When the (11-20) hexagonal Mg3PdAu2Ga3 surface [#189] (Ga termination above 2 Mg) is calculated with DFT (r2SCAN), the work function is 3.87 eV.
When orthorhombic Y2Cu2Ga [#71] is calculated with DFT (r2SCAN), the permittivity at 633 nm (ε1) is -10 and the permittivity at 633 nm (ε2) is 16.
When rhombohedral Al5P3As2 [#160] (biaxially strained by +2.4% in the (0001) plane, cell otherwise fixed) is calculated with hybrid DFT (HSE06), the computed smallest direct gap is 2.846 eV.
We ran r2SCAN with HSE06 band edges on a Si_N center in orthorhombic Be2PN3 [#36] (Wyckoff site 4a, x = 0, y = 0.35, z = 0.86) (remark: further charges may be stable) and found that its zero phonon line (hole capture at charge -1) is 3.76 eV.
We ran HSE06+D3 on hexagonal WMo2Se6 [#187] (-3% equibiaxial strain in (0001)) and found that its computed smallest direct gap is 2.255 eV, its hole mass (harmonic mean over directions) is 0.673 m_e, its energy relative to the unstrained cell is 29.77 meV/atom and its mean in-plane stress, positive in tension is -7.956 GPa.
We ran hybrid DFT (HSE06) on the Te(3d5/2) photoemission peak of tetragonal PbSnTe2 [#123] and found that its binding energy from the valence band top is 569.63 eV.
We ran DFT (r2SCAN) on glassy Si30.8Y7.2O40.9N21.1 (remark: a learned potential made the glass) and found that its formation energy is -2.356 eV/atom.
When Pd2AgSn [C2/m] is calculated with SevenNet-l3i5 (machine-learned potential), the volume is 17.3 Å³ per atom.
When hexagonal zirconium triiodide (ZrI3) [#193] is calculated with hybrid DFT (HSE06), the computed band gap with spin-orbit coupling is 0.00 eV.
We ran DFT (LDA) on cubic TiNH [#216] (remark: doubtful: the cell's symmetry or starting geometry may have kept it from a lower structure) and found that its lowest optical phonon at the zone centre (negative if imaginary) is -213.3 cm⁻¹.
When glassy Ta22.6La5.8Si2.1O69.5 is calculated with r2SCAN+rVV10 (remark: a learned potential made the glass), the density is 7.26 g/cm³.
When tetragonal AlInP2 (001) [zincblende (100)] deposited on cubic CaTe (100) is calculated with r2SCAN+rVV10 with HSE06 band edges, the valence offset (film less substrate) is -0.0315 eV and the conduction offset (film less substrate) is 0.131 eV.